When PtAl [Pnma] is calculated with PBEsol, the lowest q = 0 optical phonon frequency ν_opt (minus sign if imaginary) is 70.80 1/cm, the average linear CTE at 300 K is 8.844 ×10⁻⁶ K⁻¹, the macroscopic Grüneisen parameter at 300 K is 1.569, the molar heat capacity at constant pressure and 300 K is 46.84 J/(mol K) and the entropy at 298.15 K is 64.02 J/(mol K).
When α-Ti is calculated with PBEsol, the lowest q = 0 optical phonon frequency ν_opt (minus sign if imaginary) is 127.3 1/cm, the average linear CTE at 300 K is 7.402 ×10⁻⁶ K⁻¹, the macroscopic Grüneisen parameter at 300 K is 1.097, the molar heat capacity at constant pressure and 300 K is 24.31 J/(mol K) and the entropy at 298.15 K is 31.75 J/(mol K). As measured, Ti (P63/mmc) has a linear thermal expansion coefficient of 8.5 10⁻⁶/K (hcp, 298 K), a Grüneisen parameter of 1.09, a heat capacity of 24.8 J/(mol K) and a standard entropy of 30.7 J/(mol K) (hexagonal, 298 K).